Calculated properties

crystal; symmetry; functional; result
La3Sc2Zn3; Immm; r2SCAN; "states at the Fermi level per eV per atom of its element (La 5d) 1.35; states at the Fermi level per eV per atom of its element (La 4f) 0.12; states at the Fermi level per eV per atom of its element (Sc 3d) 0.98; states at the Fermi level per eV per atom of its element (Zn 3d) 0.019"
hexagonal Al3CoSc2; P63/mmc; r2SCAN; "states at the Fermi level per eV per atom of its element (Sc 3d) 0.30; states at the Fermi level per eV per atom of its element (Co 3d) 0.32; states at the Fermi level per eV per atom of its element (Al 3p) 0.098"
SrPd2Sb; Pnma; r2SCAN; "states at the Fermi level per eV per atom of its element (Sr 4d) 0.22; states at the Fermi level per eV per atom of its element (Pd 4d) 0.23; states at the Fermi level per eV per atom of its element (Sb 5s) 0.027; states at the Fermi level per eV per atom of its element (Sb 5p) 0.47"
TbB6; Pm-3m; r2SCAN; "states at the Fermi level per eV per atom of its element (Tb 5d) 0.37; states at the Fermi level per eV per atom of its element (B 2p) 0.059"
rock salt PuTe; -; r2SCAN+rVV10; "states at the Fermi level per eV per atom of its element (Pu 6d) 0.30; states at the Fermi level per eV per atom of its element (Pu 5f) 1.71; states at the Fermi level per eV per atom of its element (Te 5s) 0.003; states at the Fermi level per eV per atom of its element (Te 5p) 0.13"
hexagonal NiGdP; P63/mmc; r2SCAN; "states at the Fermi level per eV per atom of its element (Gd 5d) 0.43; states at the Fermi level per eV per atom of its element (Gd 4f) 0.018; states at the Fermi level per eV per atom of its element (Ni 3d) 0.38; states at the Fermi level per eV per atom of its element (P 3p) 0.17"
orthorhombic InAu14Pt; Amm2; r2SCAN; "states at the Fermi level per eV per atom of its element (Pt 5d) 0.34; states at the Fermi level per eV per atom of its element (Au 5d) 0.087; states at the Fermi level per eV per atom of its element (In 5s) 0.097; states at the Fermi level per eV per atom of its element (In 5p) 0.47"
Sc5Ni4Ge6; Immm; r2SCAN; "states at the Fermi level per eV per atom of its element (Sc 3d) 0.45; states at the Fermi level per eV per atom of its element (Ni 3d) 0.27; states at the Fermi level per eV per atom of its element (Ge 4s) 0.007; states at the Fermi level per eV per atom of its element (Ge 4p) 0.13"
tetragonal SnPd4Ca2Si3; P-4m2; r2SCAN; "states at the Fermi level per eV per atom of its element (Ca 3d) 0.35; states at the Fermi level per eV per atom of its element (Pd 4d) 0.25; states at the Fermi level per eV per atom of its element (Sn 5s) 0.070; states at the Fermi level per eV per atom of its element (Sn 5p) 0.33; states at the Fermi level per eV per atom of its element (Si 3p) 0.51"
hexagonal Bi2AlZr3Hf3; P-62m; r2SCAN; "states at the Fermi level per eV per atom of its element (Hf 5d) 0.17; states at the Fermi level per eV per atom of its element (Zr 4d) 0.38; states at the Fermi level per eV per atom of its element (Al 3p) 0.026; states at the Fermi level per eV per atom of its element (Bi 6s) 0.001; states at the Fermi level per eV per atom of its element (Bi 6p) 0.019"
rhombohedral Zn6P5; R-3c; r2SCAN; "states at the Fermi level per eV per atom of its element (Zn 3d) 0.033; states at the Fermi level per eV per atom of its element (P 3p) 0.74"
trigonal AlAcIO6; P312; r2SCAN; "states at the Fermi level per eV per atom of its element (Al 3p) 0.001; states at the Fermi level per eV per atom of its element (Ac 6d) 0.023; states at the Fermi level per eV per atom of its element (Ac 5f) 0.009; states at the Fermi level per eV per atom of its element (I 5p) 0.001; states at the Fermi level per eV per atom of its element (O 2p) 0.086"
cubic Ag6LuO8Cl; Fm-3m; r2SCAN; "states at the Fermi level per eV per atom of its element (Ag 4d) 0.63; states at the Fermi level per eV per atom of its element (Lu 5d) 0.13; states at the Fermi level per eV per atom of its element (Lu 4f) 0.022; states at the Fermi level per eV per atom of its element (Cl 3p) 0.15; states at the Fermi level per eV per atom of its element (O 2p) 0.56"
monoclinic InPd2Si; P21/c; r2SCAN; "states at the Fermi level per eV per atom of its element (Pd 4d) 0.15; states at the Fermi level per eV per atom of its element (In 5s) 0.053; states at the Fermi level per eV per atom of its element (In 5p) 0.22; states at the Fermi level per eV per atom of its element (Si 3p) 0.24"
La6Rh2IrPt; R3; r2SCAN; "states at the Fermi level per eV per atom of its element (La 5d) 0.68; states at the Fermi level per eV per atom of its element (La 4f) 0.077; states at the Fermi level per eV per atom of its element (Rh 4d) 0.16; states at the Fermi level per eV per atom of its element (Ir 5d) 0.15; states at the Fermi level per eV per atom of its element (Pt 5d) 0.094"
orthorhombic ZnZr3C; Cmmm; r2SCAN; "states at the Fermi level per eV per atom of its element (Zr 4d) 0.73; states at the Fermi level per eV per atom of its element (Zn 3d) 0.013; states at the Fermi level per eV per atom of its element (C 2p) 0.072"
monoclinic Au4Cu2Y3; C2/m; r2SCAN; "states at the Fermi level per eV per atom of its element (Y 4d) 0.90; states at the Fermi level per eV per atom of its element (Cu 3d) 0.077; states at the Fermi level per eV per atom of its element (Au 5d) 0.060"
La6Ni4RuAl3Sn; P-6m2; r2SCAN; states at the Fermi level per eV per atom of its element (Sn 5p) 0.62
hexagonal Al7C3N3; P63mc; r2SCAN; "states at the Fermi level per eV per atom of its element (Al 3p) 0.036; states at the Fermi level per eV per atom of its element (C 2p) 0.26; states at the Fermi level per eV per atom of its element (N 2p) 0.010"
La5In2; C2/c; r2SCAN; "states at the Fermi level per eV per atom of its element (La 5d) 1.03; states at the Fermi level per eV per atom of its element (La 4f) 0.11; states at the Fermi level per eV per atom of its element (In 5s) 0.028; states at the Fermi level per eV per atom of its element (In 5p) 0.49"
monoclinic Zn3Cr4Nb2C3; C2/c; r2SCAN; "states at the Fermi level per eV per atom of its element (Nb 4d) 0.42; states at the Fermi level per eV per atom of its element (Cr 3d) 0.45; states at the Fermi level per eV per atom of its element (Zn 3d) 0.010; states at the Fermi level per eV per atom of its element (C 2p) 0.052"
tetragonal SbAs2P; P4mm; r2SCAN; "states at the Fermi level per eV per atom of its element (Sb 5s) 0.018; states at the Fermi level per eV per atom of its element (Sb 5p) 0.069; states at the Fermi level per eV per atom of its element (As 4s) 0.014; states at the Fermi level per eV per atom of its element (As 4p) 0.088; states at the Fermi level per eV per atom of its element (P 3p) 0.075"
rhombohedral Ga4Cu2RhSr; R-3m; r2SCAN; "states at the Fermi level per eV per atom of its element (Sr 4d) 0.26; states at the Fermi level per eV per atom of its element (Rh 4d) 0.51; states at the Fermi level per eV per atom of its element (Cu 3d) 0.11; states at the Fermi level per eV per atom of its element (Ga 4s) 0.043; states at the Fermi level per eV per atom of its element (Ga 4p) 0.30"
Ba2SrAu2; P4/mbm; r2SCAN; "states at the Fermi level per eV per atom of its element (Ba 5d) 0.80; states at the Fermi level per eV per atom of its element (Sr 4d) 0.73; states at the Fermi level per eV per atom of its element (Au 5d) 0.035"
orthorhombic Ga3Ag2Sc3; Cmcm; r2SCAN; "states at the Fermi level per eV per atom of its element (Sc 3d) 0.94; states at the Fermi level per eV per atom of its element (Ag 4d) 0.079; states at the Fermi level per eV per atom of its element (Ga 4s) 0.020; states at the Fermi level per eV per atom of its element (Ga 4p) 0.40"
orthorhombic Ga3Cu2Zr2; Cmcm; r2SCAN; "states at the Fermi level per eV per atom of its element (Zr 4d) 0.46; states at the Fermi level per eV per atom of its element (Cu 3d) 0.095; states at the Fermi level per eV per atom of its element (Ga 4s) 0.013; states at the Fermi level per eV per atom of its element (Ga 4p) 0.16"
orthorhombic SnSb2Te4; Cmcm; r2SCAN+rVV10; "states at the Fermi level per eV per atom of its element (Sn 5s) 0.00; states at the Fermi level per eV per atom of its element (Sn 5p) 0.002; states at the Fermi level per eV per atom of its element (Sb 5s) 0.002; states at the Fermi level per eV per atom of its element (Sb 5p) 0.001; states at the Fermi level per eV per atom of its element (Te 5s) 0.00; states at the Fermi level per eV per atom of its element (Te 5p) 0.006"
orthorhombic Co7Fe; Fmmm; r2SCAN; "states at the Fermi level per eV per atom of its element (Fe 3d) 0.41; states at the Fermi level per eV per atom of its element (Co 3d) 0.51"
monoclinic Cu2RuLa8; C2/m; r2SCAN; "states at the Fermi level per eV per atom of its element (La 5d) 0.96; states at the Fermi level per eV per atom of its element (La 4f) 0.11; states at the Fermi level per eV per atom of its element (Ru 4d) 0.41; states at the Fermi level per eV per atom of its element (Cu 3d) 0.10"
Ca3Mg2Zn; P4/mmm; r2SCAN; "states at the Fermi level per eV per atom of its element (Ca 3d) 0.78; states at the Fermi level per eV per atom of its element (Zn 3d) 0.006"
rhombohedral Al7Ag2Y2La; R-3m; r2SCAN; "states at the Fermi level per eV per atom of its element (La 5d) 0.73; states at the Fermi level per eV per atom of its element (La 4f) 0.076; states at the Fermi level per eV per atom of its element (Y 4d) 0.83; states at the Fermi level per eV per atom of its element (Ag 4d) 0.042; states at the Fermi level per eV per atom of its element (Al 3p) 0.23"
tetragonal Al2Ir2Ca; P4/nmm; r2SCAN; "states at the Fermi level per eV per atom of its element (Ca 3d) 0.16; states at the Fermi level per eV per atom of its element (Ir 5d) 0.29; states at the Fermi level per eV per atom of its element (Al 3p) 0.29"